wurtzite CdS | PBEsol+D3 | cell volume 96.83 Å³ | number of atoms in the cell 4 | volume per atom 24.21 Å³
La3Rh9SiB5 [P-62m] | DFT (LDA) | unit cell volume (18 atoms) 245.2 Å³
TaMnIrNi [Pmmm] | DFT (LDA) (remark: doubtful) | conventional cell volume (Z = 1) 50.96 Å³ | volume per atom 12.74 Å³
Ta2WZrSe8 [P3m1] | rVV10 | unit cell volume (12 atoms) 280.0 Å³ | volume per atom 23.33 Å³
SrHfV2O8 [C2/m] | PET-OMat-S (machine-learned potential) | cell volume V (24 atoms) 385.4 Å³
MgGeN2 [P3m1] | DFT (LDA) | conventional cell volume (4 atoms) 47.56 Å³
Fe4Ir [I4/m] | DFT (r2SCAN) | unit-cell volume 124.5 Å³ | number of formula units Z 2
L12 HfAl3 | DFT-PBEsol | cell volume V 67.00 Å³ | number of formula units Z 1 | volume per atom 16.75 Å³
MgZn5S6 [Pmm2] | DFT-PBEsol | conventional cell volume (Z = 1) 236.9 Å³
NbMo2Al12 [Cm] | SevenNet-l3i5 (machine-learned potential) | cell volume (Z = 2) 490.6 Å³
CoRuF6 [P312] | DFT-PBEsol | unit cell volume 93.73 Å³ | number of atoms in the cell 8
YCuNiP2 [I-4m2] | DFT-PBEsol | unit cell volume (10 atoms) 142.0 Å³
SnGeSi14 [P-42m] | GFN1-xTB (tight binding) | cell volume V 361.8 Å³ | number of formula units Z 1
SiGe [P63/mmc] | DFT-PBE | cell volume 73.64 Å³ | number of atoms in the cell 4
Ge2Al2S5 [P-3m1] | rev-vdW-DF2 | cell volume V (Z = 1) 171.1 Å³
Cs3Nb2AsSe11 [Cc] | B3LYP | unit cell volume 2532 Å³ | number of atoms in the cell 68
Zr4PtCu [I422] | EAM (force field) | unit cell volume 235.0 Å³ | number of formula units Z 2
Ga3NPBi [P1] | PET-OMat-S (machine-learned potential) | cell volume (Z = 1) 122.2 Å³
Zr2Ni2Sb [P4/mbm] | MACE-MPA-0 (machine-learned potential) | unit cell volume 172.6 Å³ | number of formula units Z 2
AgIn32As7P24 [Cmm2] | r2SCAN+rVV10 | volume of the conventional unit cell 3342 Å³ | number of formula units Z 2 | volume per atom 26.11 Å³
La6TaO12 [R-3] | DFT (r2SCAN) | unit cell volume (hexagonal axes, Z = 3) 916.6 Å³
MgY2ScAs [P4/mmm] | SevenNet-0 (machine-learned potential) | unit cell volume (5 atoms) 151.2 Å³
BaYAgTe3 [Cmcm] | r2SCAN+rVV10 | volume of the conventional unit cell (Z = 4) 772.6 Å³
Zr8Bi [I4/mmm] | DFT (r2SCAN) | cell volume V (Z = 2) 420.4 Å³